DFT results

tetragonal AlTlBi2 [I-42d] by LDA -> cell volume 552.9 Å³, number of formula units Z 4
orthorhombic Ba5Pt2In [Immm] by r2SCAN -> unit cell volume (16 atoms) 629.9 Å³
tetragonal Cu3NbS4 (copper niobium sulfide) [I-42m] by r²SCAN+rVV10 -> unit cell volume (16 atoms) 303.5 Å³
α-quartz silica [P3_121] by non-SCC DFTB (tight binding) -> volume of the conventional unit cell 110.6 Å³, number of atoms in the cell 9
tetragonal Ga2At3 [I4_1/amd] by r2SCAN -> volume of the conventional unit cell 754.8 Å³, number of formula units Z 4
monoclinic Al3Ga3AsP5 [Cm] by PET-MAD-S 1.6 (machine-learned potential) -> volume of the conventional unit cell (24 atoms) 498.8 Å³
tetragonal Cd5STe4 [I-4m2] by PBEsol -> volume of the conventional unit cell (20 atoms) 642.9 Å³
triclinic SnGe2SiO8 [P-1] by r2SCAN -> cell volume V (12 atoms) 114.7 Å³, volume per atom 9.555 Å³
C15 HfMo2 by BEEF-vdW -> unit-cell volume 434.9 Å³, number of formula units Z 8
monoclinic AgGaSeS [Cc] by PBE -> unit-cell volume (16 atoms) 381.4 Å³
monoclinic TiNb2O7 (titanium niobium oxide) [C2/m] by r²SCAN+U -> unit cell volume 804.6 Å³, number of atoms in the cell 60
orthorhombic K2AuAs [Cmcm] by r²SCAN+rVV10 -> volume of the unit cell 457.9 Å³, number of formula units Z 4
orthorhombic Li3Ti3W5Os5Ir3Si8 [Amm2] by r2SCAN -> volume of the unit cell (Z = 2) 815.9 Å³
zinc-blende GaAs [F-43m] by PET-OMat-S+D3(BJ) (machine-learned potential) -> volume of the unit cell 183.7 Å³, number of formula units Z 4
Mg26BeO27 [Fm-3m] by r²SCAN+rVV10 -> volume of the conventional unit cell 1968 Å³, number of atoms in the cell 216
cubic Ca2ZnSn [Fm-3m] by r2SCAN -> unit cell volume (16 atoms) 424.6 Å³
tetragonal AuO [I4_1/a] by PET-OMAD-S (machine-learned potential) -> unit cell volume (Z = 16) 445.9 Å³
orthorhombic Sr2LiAgIn4Si2 [Amm2] by HSE06 -> conventional cell volume (20 atoms) 484.3 Å³, volume per atom 24.22 Å³
monoclinic Rb2SrZn2Se2S2 [Cm] by r2SCAN -> volume of the conventional unit cell (18 atoms) 506.8 Å³
tetragonal B7N5As2 [I-4m2] by MACE-MPA-0 (machine-learned potential) (remark: doubtful: it relaxed to a cell whose proportions differ from the given one's by over 8%) -> unit-cell volume (Z = 2) 214.4 Å³
hexagonal CaO (calcium oxide) [P6_3/mmc] by LDA -> unit cell volume (4 atoms) 52.01 Å³
tetragonal Ta4Cr3 [I4/mmm] by PET-OMat-S (machine-learned potential) -> unit-cell volume 214.8 Å³, number of formula units Z 2
thortveitite-type indium germanate [C2/m] by HSEsol -> cell volume 278.5 Å³, number of formula units Z 2
tetragonal MgGeN2 (magnesium germanium nitride) [I-42d] by WC -> unit-cell volume 192.9 Å³, number of atoms in the cell 16